Simulation summary

Calculations on 6H-SiC(000-1) with a Ru2Si overlayer with r2SCAN with HSE06 band edges (remark: this method failed its lab check) yield an E_c − E_F at the interface of 1.06 eV and an E_F − E_v at the interface of 1.85 eV.

With r2SCAN with HSE06 band edges, we obtain for a missing Zn atom in copper zinc aluminum sulfide (CuZn2AlS4) (space group I-42m) (remark: further charges may be stable) an unpaired electron number in the q = 0 state of 2, an unpaired electron number in the q = -1 state of 1 and an unpaired electron number in the q = -2 state of 0.00.